Calculated properties

Crystal  Space group  Case  Theory  Seebeck coefficient at 600 K (doping 1e+18 per cm³) [μV/K]  Seebeck coefficient at 600 K (doping 1e+19 per cm³) [μV/K]  Seebeck coefficient at 600 K (doping 1e+20 per cm³) [μV/K]  Seebeck coefficient at 600 K (doping 1e+21 per cm³) [μV/K]
Sr$_{2}$AgCuSe$_{2}$F$_{2}$  P-4m2  holes  r2SCAN + spin-orbit coupling  686  488  294  119